Calculated properties

InGa3Se4 (space group P3m1) / r2SCAN+rVV10 / total magnetic moment 0.00 μB/formula unit
TiTaO4 (space group Cmc21) / HSE06 hybrid DFT (remark: another spin order may be lower) / total spin moment 1.00 μB/formula unit
K3YNp2Te6 (space group C2/m) / r2SCAN+rVV10 / net moment 0.00 μB per formula unit
LiSrGaN2 (space group P21/c) / r2SCAN meta-GGA / total spin moment 0.00 μB per formula unit
Zn17Zr17TaN36 (space group Cm) / r2SCAN meta-GGA / magnetic moment per formula unit 0.00 μB
Fe2SeTe (space group Pmmn) / vdW-DF-cx (remark: another spin order may be lower) / net magnetic moment per formula unit 3.61 μB
CdMn2SnS4 (space group Cmmm) / r2SCAN meta-GGA / magnetic moment 0.00 μB per formula unit
AlScFe2O6 (space group R3) / r2SCAN0 / total magnetic moment per formula unit 0.00 μB
CuMgP2O7 (space group P-1) / r2SCAN+U / total magnetic moment per formula unit 0.00 μB
HfTiVSe6 (space group Cm) / r2SCAN meta-GGA (remark: another spin order may be lower) / total spin moment 1.30 μB per formula unit
Rb3CoF6 (space group P-1) / r2SCAN+U / magnetic moment 0.00 μB per formula unit
Zr2MnZn3 (space group R-3m) / DFT (PBEsol) / magnetic moment 0.00 μB/formula unit
CoMnNiO4 (space group Imma) / PBE+U / net magnetic moment per formula unit 2.00 μB
Sc6SeS4 (space group C2/m) / r2SCAN meta-GGA / net magnetic moment 0.00 μB per formula unit
Mn5Fe3Co4Sn2Si2 (space group I-42m) / DFT (PBEsol) (remark: another spin order may be lower) / magnetic moment per formula unit 15.11 μB
Fe14O19(OH)4·2H2O (space group C2) / r2SCAN+U+rVV10 / magnetic moment per formula unit 0.00 μB
RbCsCuBr4 (space group I-4m2) / DFT (PBEsol) (remark: another spin order may be lower) / total magnetic moment per formula unit 0.99 μB
GaFeTa2O8 (space group Cm) / r2SCAN meta-GGA (remark: another spin order may be lower) / net magnetic moment 5.00 μB/formula unit
Ag6Mn5AuF36 (space group P-1) / r2SCAN+U / magnetic moment per formula unit 10.00 μB
α-Zr2N2S / r2SCAN+rVV10 / net moment 0.00 μB/formula unit
W2CoGe (space group P4/nmm) / r2SCAN meta-GGA / magnetic moment 0.00 μB/formula unit
GdSH (space group P4/nmm) / r2SCAN meta-GGA (remark: another spin order may be lower) / total magnetic moment 7.00 μB per formula unit
Bi2AsS2 (space group C2/m) / optB86b-vdW / net moment per formula unit 0.00 μB
TaCoRuCu (space group Pmmm) / r2SCAN meta-GGA / net magnetic moment 0.00 μB/formula unit